{"compound": "intermetallic MnCo₃Ga₄", "space_group": "P4/mmm, No. 123", "method": "DFT (r2SCAN)", "remark": "doubtful", "unit-cell parameter a [Å]": 2.851, "c-axis lattice parameter [Å]": 12.02, "mass density [g/cm³]": 8.680, "average distance from each atom to its closest neighbor [Å]": 2.492}
{"compound": "yttrium silver zirconium sulfide YAgZrS₄", "space_group": "Imma, No. 74", "method": "DFT (r2SCAN)", "stiffness matrix element C44 [GPa]": 31.0, "stiffness matrix element C55 [GPa]": 33.1, "stiffness matrix element C66 [GPa]": 16.8}
{"compound": "La₂Sn₂O₇ (lanthanum stannate)", "space_group": "Fd3̄m, No. 227", "method": "hybrid DFT (HSE06)", "high-frequency dielectric constant": 3.98, "n": 1.99, "birefringence Δn": 0.000, "below-gap reflectance": 0.110, "electronic dipole polarizability [Å³ per formula unit]": 18.4}
{"compound": "intermetallic Fe₂Co₂Cu₅Au₃", "space_group": "Cm, No. 8", "system": "(001) in-plane biaxial strain of -0.5%", "method": "DFT (r2SCAN)", "total magnetic moment per atom [μB/atom]": 0.8}
{"compound": "V2Br5Cl", "space_group": "P1", "method": "r²SCAN+U+rVV10", "formation energy per atom [eV per atom]": -1.1}
{"compound": "B₂NP", "space_group": "P4̄m2, No. 115", "system": "(110) in-plane biaxial strain of +3%", "method": "GFN1-xTB (tight binding)", "softest optical mode frequency at q = 0 (negative if unstable) [cm⁻¹]": 229.7}
{"compound": "NiGa2TeO6", "space_group": "C2/c", "method": "r²SCAN+U", "mean atoms-in-molecules (AIM) basin volume for Ni [Å3]": 9.2, "mean atoms-in-molecules (AIM) basin volume for Ga [Å3]": 8.6, "mean atoms-in-molecules (AIM) basin volume for Te [Å3]": 14.7, "mean atoms-in-molecules (AIM) basin volume for O [Å3]": 12.9}
{"compound": "CdCu₂SiTe₂Se₂", "space_group": "C2, No. 5", "system": "temperature: 600, bands: hse06, carriers: electrons, doping: 19", "method": "strained cells' stresses (r²SCAN)", "longitudinal elastic constant supplied to AMSET [GPa]": 93}
{"compound": "perovskite SrTaO2N", "space_group": "I4/mcm", "system": "electrons", "method": "r²SCAN + SOC", "remark": "The undoped crystal's own electrons and holes change the coefficient by 10 μV/K or more up to 10¹⁸ per cm³ at 900 K, and the second set's often at heavier doping and lower temperature too. Those values hang on the gap, and on giving electrons and holes the same relaxation time. r2SCAN usually makes a gap too narrow. HSE06 gives these bands a gap of 1.94 eV", "highest power factor normalised by the relaxation time at 300 K [×10¹⁰ W/(m K² s)]": 23, "highest power factor normalised by the relaxation time at 600 K [×10¹⁰ W/(m K² s)]": 61, "highest power factor normalised by the relaxation time at 900 K [×10¹⁰ W/(m K² s)]": 96}
{"compound": "magnesium cobalt silicide Mg₃Co₄Si₄", "space_group": "I4̄3m, No. 217", "method": "MACE-MPA-0 (machine-learned potential)", "formation energy per atom [eV per atom]": -0.4}
{"compound": "intermetallic Sr₂Au₉Bi", "space_group": "R3̄m, No. 166", "method": "DFT (r2SCAN)", "DOS at EF [per eV per atom]": 0.22}
{"compound": "Tm3Rh4Cd", "space_group": "R-3m", "system": "(01-15) surface", "method": "DFT (r2SCAN)", "γ_surf [J/m^2]": 1.7}
{"compound": "LiZnN", "space_group": "F-43m", "method": "DFT (r2SCAN)", "unit-cell parameter a [Å]": 4.863, "experimental value": "a = 4.877 Å (C1_b, ordered)"}
{"compound": "SnAlSbO₆", "space_group": "P3̄1c, No. 163", "system": "V_O center", "method": "DD-RSH-CAM", "remark": "further charges may be stable", "(2+/+) double donor level above the valence band [eV]": 3.42, "(2+/+) double donor level below the conduction band [eV]": 1.56, "(+/0) donor level above the valence band [eV]": 3.52, "(+/0) donor level below the conduction band [eV]": 1.46}
{"compound": "Zn2Ti3O8", "space_group": "P63mc", "method": "DFT (r2SCAN)", "energy offset between the first and second valence bands [eV]": 0.00}
{"compound": "Fe₃Sr₂O₃Se₂", "space_group": "Pbam, No. 55", "method": "Boltzmann equation in r²SCAN", "fraction of the phonon thermal conductivity carried by interband tunneling at 300 K (r2SCAN BTE) [%]": 14.81, "average phonon linewidth-to-frequency ratio at 300 K from the Boltzmann transport equation with r2SCAN [%]": 2.97}